{"compound": "B19 WIr", "method": "PET-OMAD-S (machine-learned potential)", "bulk modulus [GPa]": 333}
{"compound": "LiMgRh", "space_group": "P-6m2", "method": "optB88-vdW", "energy of formation [eV/atom]": -0.25}
{"compound": "BiHgScS₄", "space_group": "No. 12", "method": "r²SCAN", "calculated least direct gap [eV]": 2.09}
{"compound": "Cd₄SeTe₃", "space_group": "No. 115", "method": "PET-OMAD-S (machine-learned potential)", "bulk modulus [GPa]": 42}